Task: estimate the SevenNet-l3i5 (machine-learned potential) result for Co$_4$Al$_4$Si$_3$Ge (I4mm).
Answer: unit cell volume (24 atoms) 327.4 Å³

Q: What does PBEsol give for ScHf4Rh5 (P4/mmm)?
A: The unit cell volume (Z = 1) is 168.0 Å³.

Task: estimate the r2SCAN result for Fe$_5$GeSi$_4$ (P2$_1$2$_1$2$_1$).
Answer: unit cell volume 452.8 Å³ and number of formula units Z 4

Task: estimate the HSE06 result for PtSiS (Pca2$_1$).
Answer: unit cell volume 192.8 Å³ and number of atoms in the cell 12

Task: estimate the r2SCAN result for Ag$_2$InBS$_4$ (I$\bar{4}$).
Answer: unit cell volume 322.9 Å³, number of atoms in the cell 16 and volume per atom 20.18 Å³

Q: What does r2SCAN give for In3Al2As5 (R3m)?
A: The unit cell volume (hexagonal axes) is 784.2 Å³ and the number of formula units Z is 3.

Q: What does r2SCAN+rVV10 give for K$_{13}$Sc$_{24}$S$_{40}$ (P3m1)?
A: The unit cell volume is 1729 Å³ and the number of formula units Z is 1.

Q: What does rev-vdW-DF2 give for SnGe3S4 (Pm)?
A: The unit cell volume (8 atoms) is 174.9 Å³.